crystal & symmetry & case & method & remark & result \\
\hline
tetragonal Sr$_4$GeS$_5$ & I4/m, no. 87 & - & DFT-r2SCAN & doubtful & directionally averaged hole effective mass (harmonic mean) 0.550 m_0 \\
orthorhombic Li$_2$SiS$_2$Se & Imm2, no. 44 & - & DFT-PBEsol & - & directionally averaged hole effective mass (harmonic mean) 1.249 m_0 \\
triclinic MgAgInSe$_2$S & P1, no. 1 & P1 ordering, 56% unlike pairs & DFT-PBEsol & doubtful & directionally averaged hole effective mass (harmonic mean) 0.855 m_0 \\
rhombohedral Be$_3$Zn$_2$Se$_5$ & R3m, no. 160 & - & r2SCAN+rVV10 & - & directionally averaged hole effective mass (harmonic mean) 0.429 m_0 \\
monoclinic BiSb$_3$SeTe$_5$ & Cm, no. 8 & freestanding sheet, 1-layer & r2SCAN+D3(BJ) & doubtful & directionally averaged hole effective mass (harmonic mean) 0.255 m_0 \\
CaIn2PbI3Br3 & P1 & - & r2SCAN+SOC & - & directionally averaged hole effective mass (harmonic mean) 1.105 m_0 \\
orthorhombic ZnSiAsP & I2$_1$2$_1$2$_1$, no. 24 & (1,1) superlattice & DFT-HSE06 & - & directionally averaged hole effective mass (harmonic mean) 0.279 m_0 \\
triclinic In$_5$AlAs$_2$P$_4$ & P1, no. 1 & +1% equibiaxial strain in (010), other strain components zero & DFT-r2SCAN & - & directionally averaged hole effective mass (harmonic mean) 0.199 m_0; total energy per atom referenced to zero strain 2.396 meV per atom; average in-plane stress (σ$_{xx}$ + σ$_{yy}$)/2 (tensile > 0) 1.496 GPa \\
Na4AgCl5 & R-3m & - & TASK & doubtful & directionally averaged hole effective mass (harmonic mean) 2.839 m_0 \\
rhombohedral Zn$_5$HgSSe$_5$ & R3, no. 146 & - & DFT-r2SCAN & - & directionally averaged hole effective mass (harmonic mean) 0.306 m_0 \\
rhombohedral Mg$_2$Cd$_5$Te$_7$ & R3m, no. 160 & +2.25% equibiaxial strain in (0001), other strain components zero & DFT-PBEsol & - & directionally averaged hole effective mass (harmonic mean) 0.215 m_0; total energy per atom referenced to zero strain 8.894 meV per atom; average in-plane stress (σ$_{xx}$ + σ$_{yy}$)/2 (tensile > 0) 1.900 GPa \\
monoclinic Mo$_3$WO$_{12}$ & Cm, no. 8 & - & GLLB-SC & doubtful & directionally averaged hole effective mass (harmonic mean) 1.892 m_0 \\